ThCu2Al5 (Immm) was studied in r2SCAN meta-GGA, where its total spin moment equals 0.00 μB/formula unit. Within r2SCAN meta-GGA, La3HfGe2As3 (P63/mcm) is found to have a total spin moment of 0.00 μB per formula unit. Ba2MnTe3 (Pnma) was studied in r2SCAN meta-GGA, where its net moment per formula unit equals 0.00 μB. Within r²SCAN+U, La4MgTi3O12 (P-1) (remark: the magnetic order is undecided) is found to have a magnetic moment per formula unit of 2.0 μB.